{"compound": "Cu₄BaAs₂", "space_group": "R3̄m", "system": "under biaxial strain of -1.6% in the (0001) plane", "method": "HSE06", "N(E) within ~0.2 eV of E_F [states/eV per atom]": 0.155}
{"compound": "AlAuMgCa", "space_group": "Cmc2₁", "method": "HSEsol", "N(E) within ~0.2 eV of E_F [states/eV per atom]": 0.376}
{"compound": "ordered InAs₀.₂Sb₀.₈", "space_group": "R3̄m", "method": "r²SCAN", "N(E) within ~0.2 eV of E_F [states/eV per atom]": 0.608}
{"compound": "CoMo", "space_group": "P4/mmm", "method": "r²SCAN", "N(E) within ~0.2 eV of E_F [states/eV per atom]": 0.558, "average Fermi velocity [10⁵ m/s]": 6.011}